DFT results

Cs5Co2O7 (Cmce) / r²SCAN+U / net moment 0.1 μB/atom
TaWNbRu (F4̄3m) / r2SCAN meta-GGA / lowest optical phonon at the zone centre (negative if imaginary) 150.1 cm⁻¹ / electrons' mean free path at 300 K 16.11 nm
KNb(BO₃)₂ (R3̄) / optB86b-vdW / energy of formation -2.6 eV/atom
rock-salt BaS (Fm3̄m) / r²SCAN+rVV10 / largest Brillouin figure n⁷p²/ρv 347.1 10⁻⁹ m² s/kg / change of the mean refractive index with pressure 10.92 10⁻³ per GPa / largest stress-optic coefficient 13.9 per TPa / largest acousto-optic figure of merit for longitudinal sound 8.98 10⁻¹⁵ s³/kg
Na₃NiFe₅F₁₈ (P321) / r²SCAN+U / density 3.69 g/cm³ / energy above competing phases 9 meV/atom
La₃InO₆ (Cmc2₁) / HSE06 hybrid DFT / calculated least direct gap 4.41 eV
Zr₄P₃Cl₂ (P3̄m1) / rev-vdW-DF2 / net moment 0.0 μB/atom
Rb₃Zn₃H₂F₇ (Pmmm) / r²SCAN+rVV10 / energy of formation -2.2 eV/atom
Ac₂CoNpO₇ (Imma) / r2SCAN meta-GGA / net moment 0.0 μB/atom
Rh₂AlZn (P4/mmm) / WC (remark: doubtful: it includes the strain energy of another functional's geometry) / energy of mixing from RhZn and RhAl in the Pm-3m structure -47.62 meV/atom
CaLuMnGe2 (Cmcm) / r2SCAN meta-GGA / density 6.52 g/cm³ / energy above competing phases 67 meV/atom / cohesive energy 4.14 eV/atom / states at Fermi level 0.37 per eV per atom
rutile-type IrO₂, under biaxial strain of -2.4% in the (001) plane / SevenNet-0 (machine-learned potential) / energy relative to the unstrained cell 9.169 meV/atom / mean in-plane stress, positive in tension -5.832 GPa
KNbS2 (P63/mmc) / r²SCAN+rVV10 / energy of formation -1.4 eV/atom
KCu(CO₃)F (Pmc2₁), bands: r2scan / r2SCAN meta-GGA / width W of the frontier d bands 1.68 eV / strongest hopping in the frontier d bands 0.271 eV / spread of the frontier d orbitals' levels 0.00 eV
fluorite-type CoSi2 (Fm-3m), +1.5% uniaxial strain along [001] / PBE+rVV10L (remark: without LO-TO splitting) / top optical phonon 334 cm-1
NaAlF₄ (Cmcm) / HSE06 hybrid DFT / calculated band gap 9.1 eV